Calculated properties

When F11NaVZr2 (space group #12) is calculated with r2SCAN+U, the B/G is 2.46, the longitudinal sound velocity v_L is 5.49 km/s, the transverse sound velocity is 2.82 km/s, the mean sound velocity v_m is 3.16 km/s, the Θ_D is 386 K and the minimum lattice thermal conductivity is 1.0 W/m-K.
We ran r2SCAN on Cu4SiP8 (space group I41/a) and found that its B/G is 1.60, its longitudinal sound velocity v_L is 6.53 km/s, its transverse sound velocity is 3.81 km/s, its mean sound velocity v_m is 4.23 km/s, its Θ_D is 497 K and its minimum lattice thermal conductivity is 1.2 W/m-K.